Formula, Space group, Theory, Result
Ac₆CmO₁₂, R3̄, DFT (r2SCAN), effective density of states in the valence band at 300 K 1.2e+21 cm^-3; ΔE to next VB (same spin) 0.00 eV; energy distance to the opposite-spin VBM 0.03 eV
PuNaCsBr₆, P3̄1c, r²SCAN+rVV10, effective density of states in the valence band at 300 K 1.9e+20 cm^-3; ΔE to next VB (same spin) 0.00 eV; energy distance to the opposite-spin VBM 0.41 eV
CoFe₃V₂P₆O₂₄, P1, r²SCAN+U, effective density of states in the valence band at 300 K 1.1e+21 cm^-3; ΔE to next VB (same spin) 0.16 eV; energy distance to the opposite-spin VBM 0.02 eV
Ru₂Yb₅O₁₂, C2/m, DFT (r2SCAN), effective density of states in the valence band at 300 K 4.5e+20 cm^-3; ΔE to next VB (same spin) 0.00 eV; energy distance to the opposite-spin VBM 0.02 eV
VSn₂CsF₈, P1̄, r²SCAN+U, effective density of states in the valence band at 300 K 5.7e+20 cm^-3; ΔE to next VB (same spin) 0.01 eV; energy distance to the opposite-spin VBM 0.81 eV
SnMn₃O₈, P6₃mc, r²SCAN+U, effective density of states in the valence band at 300 K 4.8e+20 cm^-3; ΔE to next VB (same spin) 0.00 eV; energy distance to the opposite-spin VBM 0.17 eV
V₄CrLi₃O₈, C2/m, r²SCAN+U, effective density of states in the valence band at 300 K 7.4e+19 cm^-3; ΔE to next VB (same spin) 0.28 eV; energy distance to the opposite-spin VBM 0.14 eV
IrKIO₆, P312, DFT (r2SCAN), effective density of states in the valence band at 300 K 8.8e+19 cm^-3; ΔE to next VB (same spin) 0.47 eV; energy distance to the opposite-spin VBM 0.23 eV
Sr2NiCmO6, Fm-3m, r²SCAN+U, effective density of states in the valence band at 300 K 2.2e+19 cm^-3; ΔE to next VB (same spin) 0.21 eV; energy distance to the opposite-spin VBM 0.53 eV
C3H18ClLaNO13P3, Cc, r²SCAN+rVV10, effective density of states in the valence band at 300 K 4.9e+20 cm^-3; energy offset between the first and second valence bands 0.00 eV
Np₂ScRb₃Te₆, C2/m, r²SCAN+rVV10, effective density of states in the valence band at 300 K 9.4e+18 cm^-3; ΔE to next VB (same spin) 0.12 eV; energy distance to the opposite-spin VBM 0.87 eV
TiNpNaO₅, C2/c, DFT (r2SCAN), effective density of states in the valence band at 300 K 4.6e+20 cm^-3; ΔE to next VB (same spin) 0.00 eV; energy distance to the opposite-spin VBM 1.87 eV
NiKAsCl₆, P312, r²SCAN+U+rVV10, effective density of states in the valence band at 300 K 8.1e+20 cm^-3; ΔE to next VB (same spin) 0.59 eV; energy distance to the opposite-spin VBM 0.07 eV
CoGe₂F₆, C2/c, r²SCAN+U, effective density of states in the valence band at 300 K 6.5e+20 cm^-3; ΔE to next VB (same spin) 0.00 eV; energy distance to the opposite-spin VBM 0.02 eV
Mn₃As₂O₈, P2₁/c, r²SCAN+U, effective density of states in the valence band at 300 K 2e+20 cm^-3; ΔE to next VB (same spin) 0.00 eV; energy distance to the opposite-spin VBM 0.27 eV
(NH₄)₂Mn₃(P₂O₇)₂·2H₂O, P2₁/c, r²SCAN+U+rVV10, effective density of states in the valence band at 300 K 1.9e+21 cm^-3; ΔE to next VB (same spin) 0.00 eV; energy distance to the opposite-spin VBM 0.09 eV
TaPaMn₂O₈, Imm2, r²SCAN+U, effective density of states in the valence band at 300 K 2.4e+19 cm^-3; ΔE to next VB (same spin) 0.18 eV; energy distance to the opposite-spin VBM 1.17 eV
Fe₅O₄F₈, Cmmm, r²SCAN+U, effective density of states in the valence band at 300 K 1.5e+20 cm^-3; ΔE to next VB (same spin) 0.29 eV; energy distance to the opposite-spin VBM 0.06 eV
Mn6O7F5, P1, r²SCAN+U, effective density of states in the valence band at 300 K 3.3e+20 cm^-3; ΔE to next VB (same spin) 0.14 eV; energy distance to the opposite-spin VBM 0.41 eV
AmI2, P21/c, r²SCAN+rVV10, effective density of states in the valence band at 300 K 9.4e+20 cm^-3; ΔE to next VB (same spin) 0.00 eV; energy distance to the opposite-spin VBM 2.36 eV
Ni3Mn2W(PO4)6, P1, r²SCAN+U, effective density of states in the valence band at 300 K 1.9e+20 cm^-3; ΔE to next VB (same spin) 0.03 eV; energy distance to the opposite-spin VBM 0.24 eV
Co₂BaSi₂O₇, C2/c, r²SCAN+U, effective density of states in the valence band at 300 K 4.7e+20 cm^-3; ΔE to next VB (same spin) 0.00 eV; energy distance to the opposite-spin VBM 0.14 eV
Li2AgCrCl6, R3, r²SCAN+U, effective density of states in the valence band at 300 K 5.3e+20 cm^-3; ΔE to next VB (same spin) 0.03 eV; energy distance to the opposite-spin VBM 0.07 eV
PuAgRbS₃, P2₁/m, r²SCAN+rVV10, effective density of states in the valence band at 300 K 9.4e+19 cm^-3; ΔE to next VB (same spin) 0.01 eV; energy distance to the opposite-spin VBM 0.09 eV